Computed values

## ScAu2Cd [Fm-3m], on the lattice of CeAu2Cd
GGA-PBEsol results
calculated VBM–CBM gap: 0.0 eV